According to PET-OMAD-S (machine-learned potential), MgSnPSb in I212121 has an E_form of -0.16 eV per atom.

At the r²SCAN with HSE06 band edges level, an As vacancy defect in tetragonal Ta4Co5As5 in I-4 (site 2c at 0 0.5 0.25) (remark: further charges may be stable) shows a (1+/0) defect level above the top of the valence band of 1.18 eV, a (1+/0) defect level below the bottom of the conduction band of 0.70 eV, a (0/1-) defect level above the top of the valence band of 1.36 eV, a (0/1-) defect level below the bottom of the conduction band of 0.52 eV, a (1-/2-) defect level above the top of the valence band of 1.59 eV and a (1-/2-) defect level below the bottom of the conduction band of 0.29 eV.

According to r²SCAN+rVV10 with HSE06 band edges, Sb-site C in AlSb (in the growth that favours it most) has a formation energy at the VBM for charge state 0 of 2.25 eV and a formation energy at the VBM for charge state -1 of 2.31 eV.

According to r²SCAN+rVV10, Hf2Ge in I4/mcm has an elongation of the equilibrium crystal habit of 1, an ECS flatness of 1.059, an area-averaged γ of the equilibrium crystal shape (ECS) of 2.35 J/m2, a formation energy of a 5 nm nanoparticle of -0.396 eV per atom and an ECS sphericity of 0.96.

At the HSE06 level, the (010) monoclinic Ba2SiTe4 surface in P2_1/m (top layer Te, then Ba2SiTe2, from the bulk band edges) shows a CBM depth below vacuum of 3.67 eV.

According to r²SCAN+rVV10, RuAl(110) on Mo-ended Mo2B(001) (CuAl2 structure) has a reversible work per unit area to separate the interface into two free surfaces of 4.99 J/m2, a min(W_sep, 2γ_metal) of 4.99 J/m2 and an interface spacing of 2.29 angstrom.

According to MACE-MPA-0 (machine-learned potential), the (11-20) surface of FeCo2Ni2 in R3m (3.7 Å film) has a surface energy of 2.39 J/m2.

At the r²SCAN level, hexagonal SrCaPt2 in P-6m2 shows an imaginary part of the interband dielectric function at 3 eV of 7.8 and an imaginary part of the interband dielectric function at 5 eV of 8.7.